First-principles data

Calculations on SrLa<sub>2</sub>Ga<sub>2</sub>O<sub>7</sub> in Ama2 with DFT-r2SCAN yield a magnetic moment of 0.00 μB per formula unit. Calculations on SrB<sub>2</sub>C<sub>2</sub> in I4/mcm with DFT-HSE06 yield a magnetic moment of 0.00 μB per formula unit. Calculations on CuNiO<sub>2</sub> in C2/m with DFT-HSE06 (remark: doubtful; other calculations of this phase find no net moment) yield a magnetic moment of 1.00 μB per formula unit. Calculations on thiospinel Co<sub>2</sub>MnS<sub>4</sub> with DFT-r2SCAN yield a magnetic moment of 0.00 μB per formula unit. Calculations on PtTiO<sub>4</sub> in I4<sub>1</sub>md with DFT-r2SCAN yield a magnetic moment of 0.00 μB per formula unit. With DFT-r2SCAN, we obtain for M-europium orthotantalate (remark: the magnetic order is undecided) a magnetic moment of 6.0 μB per formula unit. With DFT-HSE06, we obtain for KNaTeO3 in P-3 a magnetic moment of 0.00 μB per formula unit. With DFT-r2SCAN, we obtain for TaV<sub>2</sub>C in C222<sub>1</sub> a magnetic moment of 0.00 μB per formula unit. With DFT-r2SCAN, we obtain for ZrCoRuAl in I-4m2 a magnetic moment of 0.00 μB per formula unit. Calculations on Sr2Mn2O5 in Pbam with SCAN (remark: not the ground state) yield a magnetic moment of 8.00 μB per formula unit. With DFT-r2SCAN, we obtain for NaMgAlB<sub>26</sub>C<sub>6</sub>N<sub>20</sub> in P3 a magnetic moment of 0.00 μB per formula unit. Calculations on Ga<sub>2</sub>SnO<sub>3</sub> in P2/m with r2SCAN+rVV10 yield a magnetic moment of 0.00 μB per formula unit.